Calculated properties

Task: estimate the r2SCAN + SOC result for PbO2 (space group Pnma) (remark: The undoped crystal's own electrons and holes change the coefficient by 10 μV/K or more up to 10²¹ per cm³ at 300 K, up to 10²¹ at 600 K and up to 10²¹ at 900 K, and the second set's often at heavier doping and lower temperature too. Those values, of which some even have their sign reversed, hang on the overlap, and on giving electrons and holes the same relaxation time. r2SCAN can close a real gap).
Answer: undoped Seebeck coefficient (c, 300 K) -47 μV/K, undoped Seebeck coefficient (c, 600 K) -61 μV/K and undoped Seebeck coefficient (c, 900 K) -65 μV/K